Crystal & Symmetry & Case & Functional & Remark & Work function φ [eV] \\
\hline
Y2Co7 & R-3m, no. 166 & (10-11)-oriented surface, top layer Y, then Co & r²SCAN & - & 2.79 \\
hP16-WB3 & - & (0001)-oriented surface, top layer a half layer of W, then 3 B & r²SCAN & - & 2.89 \\
ZrRuTe & Pnma & (201) surface & r²SCAN & - & 3.76 \\
Ir5Co4 & I4/mmm, no. 139 & (110)-oriented surface, film thickness 11.0 Å & GGA-PBEsol & not the ground state & 5.29 \\
Pd3AuZn & C2/c, no. 15 & (001)-oriented surface, film thickness 4.5 Å & GGA-PBEsol & - & 5.23 \\
Sr4Pd5P5 & Cmcm, no. 63 & (001)-oriented surface, top layer Pd4P5, then Sr4Pd & r²SCAN & - & 5.23 \\
TiNb5C4 & C2/m, no. 12 & (001)-oriented surface, top layer a half layer of Nb, then Nb and C & r²SCAN & - & 3.26 \\
Ni2B & I4/mcm & (110) surface, ending in 2 Ni over Ni & r²SCAN & - & 4.67 \\